Calculated properties

Q: What does r²SCAN+U give for WO(AsO4) (C2/c, No. 15)?
A: The net magnetic moment is 0.0 μB per atom.

Q: What does r²SCAN+U give for SnVSbO6 (P-31c, No. 163)?
A: The net magnetic moment is 0.0 μB per atom.

Q: What does r²SCAN+rVV10 give for Cs3ErF6 (C2/m) (remark: 4f moments left out)?
A: The net magnetic moment is 0.0 μB per atom.

Q: What does HSE06 give for Ti2AgAu (P2/m, No. 10) ((4,4) superlattice)?
A: The net magnetic moment is 0.7 μB per atom.

Task: estimate the r²SCAN+U+rVV10 result for MnMo2F12 (P-1, No. 2).
Answer: net magnetic moment 0.0 μB per atom

Task: estimate the r²SCAN+rVV10 result for SnNbI6 (C2/m, No. 12).
Answer: net magnetic moment 0.0 μB per atom

Q: What does r²SCAN give for Sr2Fe2Ge2N (C2/m, No. 12)?
A: The net magnetic moment is 0.0 μB per atom.

Task: estimate the r²SCAN result for Ti10Sn7 (P-31m, No. 162).
Answer: net magnetic moment 0.0 μB per atom